Computed values

With DFT (r2SCAN), we obtain for Sc₂CO (R3̄m) a volume of the unit cell (hexagonal axes, 12 atoms) of 143.5 Å³.
With DFT (PBEsol), we obtain for zincblende SnGe a unit-cell volume of 228.8 Å³, a number of formula units Z of 4 and a volume per atom of 28.60 Å³.
Calculations on lanthanum fluoride (P6₃/mmc) with DFT (r2SCAN) yield a volume of the conventional unit cell of 109.5 Å³ and a number of formula units Z of 2.
Calculations on BaBS₃ (P1) with DFT (PBEsol) yield a conventional cell volume (10 atoms) of 245.1 Å³.
Calculations on BaCaMg4Sb4 (Cmmm) with hybrid DFT (HSE06) yield a volume of the unit cell (20 atoms) of 587.8 Å³.
With PBE+U, we obtain for GdCo₈P₅ (Pmmn) a cell volume V (28 atoms) of 338.2 Å³.
With DFT (r2SCAN), we obtain for NbV₆Mo₃ (P2₁/m) a cell volume (20 atoms) of 288.6 Å³.
With r²SCAN+rVV10, we obtain for AlNbCl8 (Cmcm) a unit-cell volume (Z = 4) of 1064 Å³.
Calculations on CdI2-type magnesium bromide with PBE+D3(BJ) yield a conventional cell volume of 78.90 Å³ and a number of atoms in the cell of 3.
With DFT (PBE), we obtain for GdEuO₂ (R3m) a unit cell volume (hexagonal axes, 12 atoms) of 239.5 Å³ and a volume per atom of 19.96 Å³.
With TM, we obtain for HfTi₂Zn (P4/mmm) a unit cell volume of 67.99 Å³ and a number of atoms in the cell of 4.
With DFT (PBEsol), we obtain for BiScAl₂O₆ (I4̄2m) a unit-cell volume (Z = 2) of 200.2 Å³.
Calculations on CoSnF₄ (P2₁/c) with r²SCAN+U+rVV10 yield a conventional cell volume of 325.9 Å³ and a number of formula units Z of 4.
Calculations on Na₂NbBiO₆ (R3̄) with DFT (PBEsol) yield a unit cell volume (hexagonal axes) of 374.7 Å³ and a number of atoms in the cell of 30.
Calculations on AlGaN2 (P21/m) with r²SCAN+D3(BJ) yield a unit cell volume (8 atoms) of 111.4 Å³.
With DFT (PBE), we obtain for Y6ScInN8 (P2/m) a cell volume of 226.0 Å³ and a number of formula units Z of 1.
Calculations on NbSi₄C₅ (I4̄) with hybrid DFT (HSE06) yield a unit cell volume (Z = 2) of 220.8 Å³.
Calculations on CdRh₂In (Fm3̄m) with DFT (PBEsol) yield a unit cell volume of 256.0 Å³, a number of formula units Z of 4 and a volume per atom of 16.00 Å³.
Calculations on Ga2NP (R3m) with MACE-MPA-0 (machine-learned potential) yield a unit cell volume (hexagonal axes, Z = 3) of 194.4 Å³ and a volume per atom of 16.20 Å³.
With DFT (r2SCAN), we obtain for EuY₁₇Ga₅SiO₃₆ (Cm) a conventional cell volume (120 atoms) of 1601 Å³.
With PET-OMAD-S (machine-learned potential), we obtain for Hg₂ZnSe₃ (P3̄m1) a volume of the conventional unit cell (6 atoms) of 127.3 Å³ and a volume per atom of 21.22 Å³.
Calculations on ZrO(CO3) (Pnma) with r²SCAN+rVV10 yield a unit-cell volume (Z = 4) of 314.6 Å³ and a volume per atom of 13.11 Å³.
With PET-OMat-S (machine-learned potential), we obtain for La₂NiZn (Amm2) a cell volume V of 203.6 Å³ and a number of atoms in the cell of 8.
With DFT (r2SCAN), we obtain for K₃Cu₃P₂ (R3̄m) a unit cell volume (hexagonal axes, Z = 3) of 555.1 Å³ and a volume per atom of 23.13 Å³.
Calculations on PbHB2O4F (P1) with r²SCAN+rVV10 yield a conventional cell volume (Z = 1) of 86.85 Å³ and a volume per atom of 9.650 Å³.
Calculations on cesium lead chloride (I4/mcm) with r²SCAN+rVV10 yield a unit cell volume of 692.8 Å³ and a number of formula units Z of 4.
With DFT (PBE), we obtain for BaCaNI (Pmm2) a volume of the unit cell (Z = 1) of 134.5 Å³.
With r²SCAN+U, we obtain for KGe₂V₃O₉ (P6₃/mmc) a unit cell volume of 409.5 Å³ and a number of atoms in the cell of 30.
Calculations on Ta₂NiMo₆ (C2/m) with EAM (force field) yield a conventional cell volume (Z = 2) of 283.0 Å³.
With DFT (PBE), we obtain for zincblende SiGe a conventional cell volume of 176.3 Å³, a number of formula units Z of 4 and a volume per atom of 22.04 Å³.
Calculations on HgGaAsS (R3m) with HISS yield a volume of the unit cell (hexagonal axes, 12 atoms) of 284.4 Å³.
Calculations on Sb₂Ga₃P₅ (R3m) with MACE-MPA-0 (machine-learned potential) yield a cell volume V (hexagonal axes, 30 atoms) of 759.9 Å³.